Computed values

Compound & Space group & Case & Method & Energy of cleavage [J/m2] \\
\hline
In2S3 & R-3m & sheet, 3 layers & LDA & 0.18 \\
MgSn3O4 & #25 & nanosheet, 1 ML & PBE+D3(BJ) & 0.44 \\
1T-HfSe2 & #164 & nanosheet, 2 ML & LDA & 0.23 \\
WSeTe & #164 & nanosheet, 4 ML & PBE+D3(BJ) & 0.69 \\
SnSb2Te4 & #166 & nanosheet, 2 ML & rVV10 & 0.46 \\
ZrSnS2Se2 & #6 & nanosheet, 1 ML & LDA & 0.20 \\
ordered WS0.5Se1.5 & #10 & nanosheet, 1 ML & PET-MAD-S 1.6+D3(BJ) (machine-learned potential) & 0.44 \\
InTeI & #14 & nanosheet, 1 ML & r²SCAN+D3(BJ) & 0.20 \\